First-principles data

| compound | symmetry | theory | result |
|---|---|---|---|
| Sc4RhAgAu2 | R-3m | DFT (r2SCAN) | Sc–Rh nearest-neighbor distance 2.77 Å; Sc–Au nearest-neighbor distance 2.84 Å; Sc–Ag nearest-neighbor distance 2.95 Å |
| La4Ni3O10 | I4/mmm | r2SCAN+U | Ni–O nearest-neighbor distance 1.90 Å; La–O nearest-neighbor distance 2.38 Å |
| C6H10Cu2N20 | P21/c | r2SCAN+rVV10 | C–H nearest-neighbor distance 1.08 Å; NN N–N separation 1.14 Å; C–N nearest-neighbor distance 1.32 Å; Cu–N nearest-neighbor distance 1.98 Å |
| CoF3 | C222 | r2SCAN+U | Co–F nearest-neighbor distance 1.83 Å |
| BaLa2O4 | Fd-3m | DFT (r2SCAN) | La–O nearest-neighbor distance 2.45 Å; Ba–O nearest-neighbor distance 2.60 Å |
| Pb2ZrTiO6 | Cm | DFT (r2SCAN) | Ti–O nearest-neighbor distance 1.83 Å; Zr–O nearest-neighbor distance 2.01 Å; Pb–O nearest-neighbor distance 2.38 Å |
| KTl2BrF2 | P21/m | r2SCAN+rVV10 | Tl–F nearest-neighbor distance 2.38 Å; K–F nearest-neighbor distance 2.57 Å; Tl–Br nearest-neighbor distance 3.08 Å |
| CsHICl | Pm | r2SCAN+rVV10 | H–Cl nearest-neighbor distance 1.39 Å; H–I nearest-neighbor distance 2.16 Å; Cs–Cl nearest-neighbor distance 3.62 Å |